Simulation summary

formula	symmetry	functional	result
CsLaTeSe	R3m	DFT (PBEsol)	volume of the conventional unit cell (hexagonal axes, 12 atoms) 458.6 Å³
PdSeS	P2$_1$/c, #14	DFT (PBEsol)	cell volume V 235.4 Å³; number of atoms in the cell 12
C15H11NS	Cmc21	r2SCAN+rVV10	conventional cell volume (Z = 4) 1104 Å³
BaSrCa2O4	P4/mmm	r2SCAN+D3(BJ)-ATM	unit cell volume 133.7 Å³; number of atoms in the cell 8; volume per atom 16.71 Å³
Na$_2$Ti$_3$O$_7$	P2$_1$/m, #11	r2SCAN0	conventional cell volume 284.4 Å³; number of atoms in the cell 24; volume per atom 11.85 Å³
CsSn$_4$Bi$_3$	P4/mmm, #123	HSE06 hybrid DFT	conventional cell volume (8 atoms) 299.8 Å³; volume per atom 37.48 Å³
KNi$_4$Se$_2$	Cmmm, #65	DFT (PBE)	unit cell volume (14 atoms) 244.4 Å³; volume per atom 17.46 Å³
Li3NbO4	C2/m	r2SCAN meta-GGA	conventional cell volume 595.8 Å³; number of atoms in the cell 64
FrInSe$_2$	R-3m, #166	r2SCAN meta-GGA	unit cell volume (hexagonal axes) 378.0 Å³; number of formula units Z 3
TaAs$_2$	P6$_2$22, #180	r2SCAN+SOC	cell volume 150.4 Å³; number of atoms in the cell 9
Ni$_3$P	P4$_2$/n, #86	r2SCAN meta-GGA	unit cell volume 341.1 Å³; number of formula units Z 8
9R-BaGeO$_3$	-	rigid-ion Morse (force field)	cell volume V (hexagonal axes) 592.6 Å³; number of formula units Z 9; volume per atom 13.17 Å³